First-principles data

B2 Ir3 Lu1 in P6/mmm | r²SCAN | E above hull 14 meV per atom | atomisation energy per atom 7.08 eV atom⁻¹ | total DOS at the Fermi energy 0.28 per eV per atom | bare electronic specific heat coefficient γ 3.96 mJ/(mol K²) | density 16.26 g/cm3 | spin-orbit-corrected formation energy per atom -0.714 eV atom⁻¹
Ge3 La3 Pt2 in Cmcm | r²SCAN | E above hull 0.0 meV per atom | atomisation energy per atom 5.50 eV atom⁻¹ | total DOS at the Fermi energy 0.29 per eV per atom | bare electronic specific heat coefficient γ 5.52 mJ/(mol K²) | density 8.85 g/cm3 | spin-orbit-corrected formation energy per atom -1.137 eV atom⁻¹
Ag2 Ca8 Ru1 in Cm | r²SCAN | E above hull 92 meV per atom | atomisation energy per atom 2.65 eV atom⁻¹ | total DOS at the Fermi energy 0.64 per eV per atom | bare electronic specific heat coefficient γ 16.7 mJ/(mol K²) | density 2.96 g/cm3
Au1 La6 Pd2 in Immm | r²SCAN | E above hull 45 meV per atom | atomisation energy per atom 4.47 eV atom⁻¹ | total DOS at the Fermi energy 0.93 per eV per atom | bare electronic specific heat coefficient γ 19.62 mJ/(mol K²) | density 7.65 g/cm3 | spin-orbit-corrected formation energy per atom -0.560 eV atom⁻¹
V4RuRh3 in Pmc21 | r²SCAN | E above hull 1 meV per atom | atomisation energy per atom 5.58 eV atom⁻¹ | total DOS at the Fermi energy 0.57 per eV per atom | bare electronic specific heat coefficient γ 10.80 mJ/(mol K²) | density 9.43 g/cm3
Co1 In4 Rh1 Sr2 in Amm2 | r²SCAN | E above hull 130 meV per atom | atomisation energy per atom 3.32 eV atom⁻¹ | total DOS at the Fermi energy 0.50 per eV per atom | bare electronic specific heat coefficient γ 9.36 mJ/(mol K²) | density 6.78 g/cm3
As4 Co4 Zr3 in Pm | r²SCAN | E above hull 78 meV per atom | atomisation energy per atom 5.00 eV atom⁻¹ | total DOS at the Fermi energy 0.37 per eV per atom | bare electronic specific heat coefficient γ 9.6 mJ/(mol K²) | density 7.61 g/cm3
Ga3 Ni2 Ru1 Sc3 in P-62m | r²SCAN | E above hull 27 meV per atom | atomisation energy per atom 4.67 eV atom⁻¹ | total DOS at the Fermi energy 0.58 per eV per atom | bare electronic specific heat coefficient γ 12.42 mJ/(mol K²) | density 6.60 g/cm3
Co4 Pd3 in I4/mmm | r²SCAN | E above hull 46 meV per atom | atomisation energy per atom 4.43 eV atom⁻¹ | total DOS at the Fermi energy 0.77 per eV per atom | bare electronic specific heat coefficient γ 12.67 mJ/(mol K²) | density 10.38 g/cm3
Ca2 La3 in R-3m | r²SCAN | E above hull 19 meV per atom | atomisation energy per atom 3.17 eV atom⁻¹ | total DOS at the Fermi energy 1.07 per eV per atom | bare electronic specific heat coefficient γ 12.55 mJ/(mol K²) | density 4.10 g/cm3
S1 Se1 Sn4 Te2 in P2/m | r2SCAN+rVV10 | E above hull 50 meV per atom | atomisation energy per atom 3.42 eV atom⁻¹ | total DOS at the Fermi energy 0.004 per eV per atom | bare electronic specific heat coefficient γ 0.08 mJ/(mol K²) | density 6.14 g/cm3 | spin-orbit-corrected formation energy per atom -0.330 eV atom⁻¹
Sc6In2C in Fm-3m | r²SCAN | E above hull 13 meV per atom | atomisation energy per atom 4.67 eV atom⁻¹ | total DOS at the Fermi energy 0.62 per eV per atom | bare electronic specific heat coefficient γ 13.23 mJ/(mol K²) | density 4.53 g/cm3
Fe1 Mn3 in P21/m | r²SCAN | E above hull 72 meV per atom | atomisation energy per atom 3.52 eV atom⁻¹ | total DOS at the Fermi energy 0.77 per eV per atom | bare electronic specific heat coefficient γ 7.28 mJ/(mol K²) | density 7.01 g/cm3
Ba1 Pt2 Si2 in C2/c | r²SCAN | E above hull 0.0 meV per atom | atomisation energy per atom 5.58 eV atom⁻¹ | total DOS at the Fermi energy 0.31 per eV per atom | bare electronic specific heat coefficient γ 3.60 mJ/(mol K²) | density 9.00 g/cm3 | spin-orbit-corrected formation energy per atom -1.021 eV atom⁻¹
Ca1 Pt9 Y2 in R-3m | r²SCAN | E above hull 46 meV per atom | atomisation energy per atom 6.05 eV atom⁻¹ | total DOS at the Fermi energy 0.75 per eV per atom | bare electronic specific heat coefficient γ 21.2 mJ/(mol K²) | density 14.85 g/cm3 | spin-orbit-corrected formation energy per atom -0.912 eV atom⁻¹
Ga5 Mg6 Zn1 in Cmmm | r²SCAN | E above hull 55 meV per atom | atomisation energy per atom 2.28 eV atom⁻¹ | total DOS at the Fermi energy 0.33 per eV per atom | bare electronic specific heat coefficient γ 9.5 mJ/(mol K²) | density 4.25 g/cm3
CrRh5P in P4/mmm | r²SCAN | E above hull 78 meV per atom | atomisation energy per atom 5.24 eV atom⁻¹ | total DOS at the Fermi energy 0.79 per eV per atom | bare electronic specific heat coefficient γ 13.02 mJ/(mol K²) | density 10.31 g/cm3
Ga3 Pd1 Ru2 in Cmmm | r²SCAN | E above hull 0.0 meV per atom | atomisation energy per atom 4.70 eV atom⁻¹ | total DOS at the Fermi energy 0.20 per eV per atom | bare electronic specific heat coefficient γ 2.88 mJ/(mol K²) | density 10.45 g/cm3
B1 Hf2 Sn1 in P63/mmc | r²SCAN | E above hull 72 meV per atom | atomisation energy per atom 6.18 eV atom⁻¹ | total DOS at the Fermi energy 0.25 per eV per atom | bare electronic specific heat coefficient γ 2.36 mJ/(mol K²) | density 10.84 g/cm3 | spin-orbit-corrected formation energy per atom -0.639 eV atom⁻¹
RuRh4In5 in P4/mmm | r²SCAN | E above hull 28 meV per atom | atomisation energy per atom 4.43 eV atom⁻¹ | total DOS at the Fermi energy 0.32 per eV per atom | bare electronic specific heat coefficient γ 7.5 mJ/(mol K²) | density 10.99 g/cm3
Hf2 Mg1 N4 Zr1 in Imma | r²SCAN | E above hull 31 meV per atom | atomisation energy per atom 6.70 eV atom⁻¹ | total DOS at the Fermi energy 0.21 per eV per atom | bare electronic specific heat coefficient γ 3.92 mJ/(mol K²) | density 9.56 g/cm3 | spin-orbit-corrected formation energy per atom -1.791 eV atom⁻¹
Bi1 S1 Y2 in R-3m | r2SCAN+rVV10 | E above hull 80 meV per atom | atomisation energy per atom 5.22 eV atom⁻¹ | total DOS at the Fermi energy 0.42 per eV per atom | bare electronic specific heat coefficient γ 3.92 mJ/(mol K²) | density 6.76 g/cm3 | spin-orbit-corrected formation energy per atom -1.636 eV atom⁻¹
Ba8Pd2As in P-1 | r2SCAN+rVV10 | E above hull 56 meV per atom | atomisation energy per atom 3.20 eV atom⁻¹ | total DOS at the Fermi energy 0.56 per eV per atom | bare electronic specific heat coefficient γ 14.4 mJ/(mol K²) | density 4.80 g/cm3
Mg5 Rh2 Y1 in Immm | r²SCAN | E above hull 68 meV per atom | atomisation energy per atom 3.31 eV atom⁻¹ | total DOS at the Fermi energy 0.44 per eV per atom | bare electronic specific heat coefficient γ 8.40 mJ/(mol K²) | density 4.24 g/cm3